Calculated properties

Stillinger-Weber (force field) run on Cd3HgSTeSe2 [Cm] finished: cell volume = 455.7 Å³, number of atoms in the cell = 16, volume per atom = 28.48 Å³
LDA run on In2SnSTe2 [P3m1] finished: conventional cell volume (6 atoms) = 161.9 Å³
LDA run on Bi2O2S [I4/mmm] finished: unit cell volume = 169.2 Å³, number of formula units Z = 2, volume per atom = 16.92 Å³
r2SCAN run on wurtzite CdTe [P63mc] finished: volume of the conventional unit cell (Z = 2) = 141.1 Å³, volume per atom = 35.28 Å³